First-principles data

Tl2CeAg2S4 in C2/m, monoclinic; r2SCAN+rVV10; band gap pressure coefficient: 23.8 meV/GPa; theoretical dE_g/d ln V: -1.08 eV; theoretical derivative of the smallest direct gap with respect to ln V: -1.25 eV; bulk modulus: 45.5 GPa
AlNbO4 in Pbcn, orthorhombic; r2SCAN meta-GGA; band gap pressure coefficient: 13.5 meV/GPa; theoretical dE_g/d ln V: -3.41 eV; theoretical derivative of the smallest direct gap with respect to ln V: -2.88 eV; bulk modulus: 252 GPa
BaSr3Ti4O12 in P4/mmm, tetragonal; r2SCAN meta-GGA; band gap pressure coefficient: 11.4 meV/GPa; theoretical dE_g/d ln V: -2.14 eV; bulk modulus: 187 GPa
NaAuC2 in P4/mmm, tetragonal; r2SCAN meta-GGA; band gap pressure coefficient: -204 meV/GPa; theoretical dE_g/d ln V: 5.71 eV; theoretical derivative of the smallest direct gap with respect to ln V: 2.47 eV; bulk modulus: 28.0 GPa
MgH4C4O6 in C2/c, monoclinic; r2SCAN meta-GGA; band gap pressure coefficient: -18.6 meV/GPa; theoretical dE_g/d ln V: 0.77 eV; theoretical derivative of the smallest direct gap with respect to ln V: 0.39 eV; bulk modulus: 41.2 GPa
ordered CdTe0.875Se0.125 in F-43m, cubic; r2SCAN+rVV10; band gap pressure coefficient: 50.6 meV/GPa; theoretical dE_g/d ln V: -2.22 eV; bulk modulus: 43.8 GPa
KLiSi2O5 in P21; r2SCAN meta-GGA; band gap pressure coefficient: 107 meV/GPa; theoretical dE_g/d ln V: -4.74 eV; theoretical derivative of the smallest direct gap with respect to ln V: -4.95 eV; bulk modulus: 44.1 GPa
Na4Cr2O8·3H2O in Fdd2, orthorhombic; r2SCAN meta-GGA; band gap pressure coefficient: -6.0 meV/GPa; theoretical dE_g/d ln V: 0.21 eV; theoretical derivative of the smallest direct gap with respect to ln V: 0.05 eV; bulk modulus: 34.3 GPa